Q: What does DFT-r2SCAN give for PdP2O7 (#14)?
A: The first moment of the normalized palladium partial phonon density of states is 269 1/cm, the first moment of the normalized phosphorus partial phonon density of states is 619 1/cm and the first moment of the normalized oxygen partial phonon density of states is 532 1/cm.

Task: estimate the DFT-r2SCAN result for WMgO4 (#60).
Answer: first moment of the normalized magnesium partial phonon density of states 297 1/cm, first moment of the normalized tungsten partial phonon density of states 201 1/cm and first moment of the normalized oxygen partial phonon density of states 482 1/cm

Q: What does DFT-r2SCAN give for RbTcF8 (P4/nmm)?
A: The first moment of the normalized rubidium partial phonon density of states is 69 1/cm, the first moment of the normalized technetium partial phonon density of states is 307 1/cm and the first moment of the normalized fluorine partial phonon density of states is 338 1/cm.

Task: estimate the DFT-r2SCAN result for RuSc2Si2 (#12).
Answer: first moment of the normalized scandium partial phonon density of states 197 1/cm, first moment of the normalized ruthenium partial phonon density of states 181 1/cm and first moment of the normalized silicon partial phonon density of states 313 1/cm

Q: What does DFT-r2SCAN give for NbSmSr2O6 (#14)?
A: The first moment of the normalized strontium partial phonon density of states is 129 1/cm, the first moment of the normalized samarium partial phonon density of states is 146 1/cm, the first moment of the normalized niobium partial phonon density of states is 246 1/cm and the first moment of the normalized oxygen partial phonon density of states is 376 1/cm.

Q: What does DFT-r2SCAN give for SnZnF4 (#1)?
A: The first moment of the normalized zinc partial phonon density of states is 185 1/cm, the first moment of the normalized tin partial phonon density of states is 115 1/cm and the first moment of the normalized fluorine partial phonon density of states is 261 1/cm.

Q: What does DFT-r2SCAN give for ordered inverse spinel Ga2MgO4 (#91)?
A: The first moment of the normalized magnesium partial phonon density of states is 366 1/cm, the first moment of the normalized gallium partial phonon density of states is 246 1/cm and the first moment of the normalized oxygen partial phonon density of states is 487 1/cm.

Task: estimate the r2SCAN+U result for MnAgF4 (#14).
Answer: first moment of the normalized silver partial phonon density of states 77 1/cm, first moment of the normalized manganese partial phonon density of states 292 1/cm and first moment of the normalized fluorine partial phonon density of states 276 1/cm

Task: estimate the r2SCAN+U result for olivine-type MnCaGeO4.
Answer: first moment of the normalized calcium partial phonon density of states 227 1/cm, first moment of the normalized manganese partial phonon density of states 181 1/cm, first moment of the normalized germanium partial phonon density of states 293 1/cm and first moment of the normalized oxygen partial phonon density of states 432 1/cm

Task: estimate the DFT-r2SCAN result for Ag6SiO8Se (#141).
Answer: first moment of the normalized silver partial phonon density of states 99 1/cm, first moment of the normalized silicon partial phonon density of states 535 1/cm, first moment of the normalized selenium partial phonon density of states 326 1/cm and first moment of the normalized oxygen partial phonon density of states 437 1/cm

Q: What does r2SCAN+U+rVV10 give for C2H6NiO6 (P21/c)?
A: The first moment of the normalized nickel partial phonon density of states is 218 1/cm, the first moment of the normalized hydrogen partial phonon density of states is 1682 1/cm, the first moment of the normalized carbon partial phonon density of states is 916 1/cm and the first moment of the normalized oxygen partial phonon density of states is 472 1/cm.

Task: estimate the DFT-r2SCAN result for KHTeOF4 (#4).
Answer: first moment of the normalized potassium partial phonon density of states 121 1/cm, first moment of the normalized hydrogen partial phonon density of states 1673 1/cm, first moment of the normalized tellurium partial phonon density of states 181 1/cm, first moment of the normalized oxygen partial phonon density of states 463 1/cm and first moment of the normalized fluorine partial phonon density of states 249 1/cm

Q: What does DFT-r2SCAN give for BaB2O4 (R-3c)?
A: The first moment of the normalized barium partial phonon density of states is 97 1/cm, the first moment of the normalized boron partial phonon density of states is 907 1/cm and the first moment of the normalized oxygen partial phonon density of states is 506 1/cm.

Q: What does DFT-r2SCAN give for Ca3Si2P4 (#14)?
A: The first moment of the normalized calcium partial phonon density of states is 172 1/cm, the first moment of the normalized silicon partial phonon density of states is 341 1/cm and the first moment of the normalized phosphorus partial phonon density of states is 259 1/cm.

Q: What does DFT-r2SCAN give for Ca2Ti2SnO8 (C2/m)?
A: The first moment of the normalized calcium partial phonon density of states is 225 1/cm, the first moment of the normalized titanium partial phonon density of states is 303 1/cm, the first moment of the normalized tin partial phonon density of states is 208 1/cm and the first moment of the normalized oxygen partial phonon density of states is 437 1/cm.

Task: estimate the r2SCAN+rVV10 result for C10H14B2Cl4MnN2O4 (P-1).
Answer: first moment of the normalized nitrogen partial phonon density of states 798 1/cm, first moment of the normalized hydrogen partial phonon density of states 1683 1/cm, first moment of the normalized manganese partial phonon density of states 143 1/cm, first moment of the normalized boron partial phonon density of states 885 1/cm, first moment of the normalized carbon partial phonon density of states 856 1/cm and first moment of the normalized oxygen partial phonon density of states 477 1/cm

Task: estimate the DFT-r2SCAN result for PtZnSbO6 (#163).
Answer: first moment of the normalized zinc partial phonon density of states 135 1/cm, first moment of the normalized platinum partial phonon density of states 205 1/cm, first moment of the normalized antimony partial phonon density of states 208 1/cm and first moment of the normalized oxygen partial phonon density of states 466 1/cm

Q: What does DFT-r2SCAN give for ordered CdGe0.5Si0.5P2 (#82)?
A: The first moment of the normalized cadmium partial phonon density of states is 100 1/cm, the first moment of the normalized germanium partial phonon density of states is 192 1/cm, the first moment of the normalized silicon partial phonon density of states is 348 1/cm and the first moment of the normalized phosphorus partial phonon density of states is 300 1/cm.

Q: What does DFT-r2SCAN give for moskvinite-(Y) (YNa2KSi6O15)?
A: The first moment of the normalized potassium partial phonon density of states is 98 1/cm, the first moment of the normalized sodium partial phonon density of states is 195 1/cm, the first moment of the normalized yttrium partial phonon density of states is 197 1/cm, the first moment of the normalized silicon partial phonon density of states is 596 1/cm and the first moment of the normalized oxygen partial phonon density of states is 513 1/cm.

Task: estimate the DFT-r2SCAN result for Sm3Li4Ge4 (#71).
Answer: first moment of the normalized lithium partial phonon density of states 377 1/cm, first moment of the normalized samarium partial phonon density of states 99 1/cm and first moment of the normalized germanium partial phonon density of states 140 1/cm

Q: What does DFT-r2SCAN give for RuOF (#84)?
A: The first moment of the normalized ruthenium partial phonon density of states is 242 1/cm, the first moment of the normalized oxygen partial phonon density of states is 521 1/cm and the first moment of the normalized fluorine partial phonon density of states is 313 1/cm.

Task: estimate the DFT-r2SCAN result for ZnN2O6 (#205).
Answer: first moment of the normalized zinc partial phonon density of states 146 1/cm, first moment of the normalized nitrogen partial phonon density of states 949 1/cm and first moment of the normalized oxygen partial phonon density of states 498 1/cm

Task: estimate the DFT-r2SCAN result for gamma-CuMoO4 (P-1).
Answer: first moment of the normalized copper partial phonon density of states 201 1/cm, first moment of the normalized molybdenum partial phonon density of states 279 1/cm and first moment of the normalized oxygen partial phonon density of states 438 1/cm

Task: estimate the DFT-r2SCAN result for NaIO2F2 (#63).
Answer: first moment of the normalized sodium partial phonon density of states 184 1/cm, first moment of the normalized iodine partial phonon density of states 198 1/cm, first moment of the normalized oxygen partial phonon density of states 425 1/cm and first moment of the normalized fluorine partial phonon density of states 246 1/cm